First-principles data

Task: estimate the HSE06+D3 result for ZnMnS2 (P3m1).
Answer: magnetic moment per formula unit 0.00 μB

Q: What does r²SCAN give for Co2Pt (I4/mmm)?
A: The magnetic moment per formula unit is 4.4 μB.

Q: What does r²SCAN give for BaZr(BO3)2 (R-3c)?
A: The magnetic moment per formula unit is 0.00 μB.

Task: estimate the r2SCAN+rVV10 result for CdIn2SnAs4 (I-4).
Answer: magnetic moment per formula unit 0.00 μB

Q: What does r²SCAN give for Ra2AuO4 (I4/mmm)?
A: The magnetic moment per formula unit is 0.00 μB.

Task: estimate the r2SCAN+U result for Ca3Y9Al18CrSiO48 (P1) (remark: the magnetic order is undecided).
Answer: magnetic moment per formula unit 1.00 μB

Task: estimate the HSE result for PtRuF6 (P312).
Answer: magnetic moment per formula unit 0.00 μB

Task: estimate the r²SCAN result for Zr3Ga9H (P-3m1).
Answer: magnetic moment per formula unit 0.00 μB